Calculated properties

At the r2SCAN with HSE06's shift level, amorphous Sb36Ge24Si10S30 (remark: a learned potential made the glass) shows an index of refraction (n) for 1550 nm light of 4.069.
At the r2SCAN with HSE06's shift level, Ga–Te–Se glass (14 at.% Ga, 22 at.% Te and 64 at.% Se) (remark: a learned potential made the glass) shows an index of refraction (n) for 1550 nm light of 3.551.
According to r2SCAN with HSE06's shift, amorphous Si21Te79 (remark: a learned potential made the glass) has an index of refraction (n) for 1550 nm light of 3.584.
According to r2SCAN with HSE06's shift, Ge–Si–S glass (12 at.% Ge, 9 at.% Si and 79 at.% S) (remark: a learned potential made the glass) has an index of refraction (n) for 1550 nm light of 1.980.